Computed values

With DFT-r2SCAN, we obtain for HfPd₄Au₃ (P4/mmm, tetragonal) a quadrupole coupling size (Pd) of 83.2 MHz and a highest NQR line (Pd) of 24.9 MHz.
Calculations on Y5Rh19P12 (P-62m) with DFT-r2SCAN yield a volume of 15 Å³ per atom.